magnesium tungstate [P$\bar{4}$3m]; r²SCAN+U; cell volume 80.94 Å³; number of atoms in the cell 6
AgInGeS4 [I-4, #82]; GGA-PBEsol; cell volume 334.1 Å³; number of atoms in the cell 14; volume per atom 23.87 Å³
ClNaO$_2$ [C2/c]; MACE-MPA-0 (machine-learned potential); cell volume 254.7 Å³; number of formula units Z 4; volume per atom 15.92 Å³
WSSe [R3m]; GFN1-xTB (tight binding); cell volume (hexagonal axes, 9 atoms) 157.8 Å³; volume per atom 17.53 Å³
InS$_3$Sb$_3$Se$_3$ [R3m]; PBE+D3(BJ); cell volume (hexagonal axes, Z = 3) 737.1 Å³
ClNbO$_8$Pb$_2$Se$_2$ [P2$_1$]; revPBE+D3 (remark: D3 may have made this false); cell volume (Z = 2) 477.7 Å³
Cl$_3$InMg [Pm$\bar{3}$m]; GAM; cell volume 129.9 Å³; number of atoms in the cell 5
GeNiPt [P6$_3$/mmc]; PET-OMat-S (machine-learned potential); cell volume (6 atoms) 84.75 Å³
RbCsMgBrCl3 [I4mm]; vdW-DF2; cell volume (Z = 2) 460.2 Å³
CoGa$_2$Se$_4$ [I$\bar{4}$2m]; PET-OMat-S (machine-learned potential); cell volume 344.5 Å³; number of atoms in the cell 14
BeMgSe$_3$Zn [P3m1]; SCAN; cell volume 131.2 Å³; number of atoms in the cell 6
RbKAuBr4 [Pmmm, #47]; GGA-PBEsol; cell volume 244.0 Å³; number of formula units Z 1
potassium hydroxide [P2$_1$/c]; r²SCAN+rVV10; cell volume (Z = 4) 158.8 Å³; volume per atom 13.23 Å³
TaMnIrAl [F-43m]; HISS; cell volume 222.5 Å³; number of formula units Z 4
Fe$_2$GaTi [P4/mmm]; GGA-PBEsol; cell volume (4 atoms) 47.50 Å³
InN$_4$Sc$_3$ [C2/m]; PET-OMat-S (machine-learned potential); cell volume 380.7 Å³; number of formula units Z 4
Br$_6$CaRb$_2$Sr [P2$_1$/c]; GGA-PBE; cell volume 766.2 Å³; number of atoms in the cell 20
CrS2 [P-3m1]; r²SCAN+rVV10; cell volume (Z = 1) 51.69 Å³; volume per atom 17.23 Å³
WZ aluminum arsenide; r²SCAN+D3(BJ)-ATM; cell volume 90.56 Å³; number of formula units Z 2
GaLa$_2$Ni$_8$Zn [P$\bar{6}$m2]; r²SCAN; cell volume (Z = 1) 175.6 Å³; volume per atom 14.63 Å³
A15 AuV$_3$ [Pm$\bar{3}$n]; r²SCAN+SOC; cell volume (Z = 2) 113.0 Å³
AlGaP$_2$ [P$\bar{4}$m2]; GGA-PBEsol; cell volume 81.03 Å³; number of formula units Z 1
BaGePPd$_2$ [P4mm]; SCAN; cell volume 101.4 Å³; number of atoms in the cell 5
Ag$_3$Al$_3$Ti$_2$ [Pm]; PET-OMat-S (machine-learned potential) (remark: doubtful: the cells may differ in a second way, such as a distortion that only some of them made, so their differences needn't come from the stated change); cell volume 134.1 Å³; number of formula units Z 1
Bi$_2$O$_6$Sr [P$\bar{3}$1m]; revPBE+D3; cell volume (Z = 1) 145.8 Å³; volume per atom 16.20 Å³
CuGaSe$_4$Sn [I$\bar{4}$]; r²SCAN+rVV10; cell volume 345.8 Å³; number of atoms in the cell 14
δ-AuSn [P6$_3$/mmc]; GGA-PBEsol; cell volume 90.32 Å³; number of atoms in the cell 4
Na$_5$O$_{12}$Os$_3$ [P31m]; r²SCAN; cell volume (Z = 1) 246.0 Å³
BiLi$_2$PPb [P4mm]; GGA-PBEsol; cell volume (Z = 1) 119.2 Å³
AsGa$_2$P$_5$Sb$_4$ [P3m1]; PET-OMAD-S (machine-learned potential); cell volume 337.7 Å³; number of atoms in the cell 12
Mg$_2$O$_3$Zn [Immm]; PET-OMat-S (machine-learned potential); cell volume 117.9 Å³; number of formula units Z 2
BiCu$_2$O$_2$S$_2$Y [P4mm]; r²SCAN; cell volume (8 atoms) 124.6 Å³; volume per atom 15.57 Å³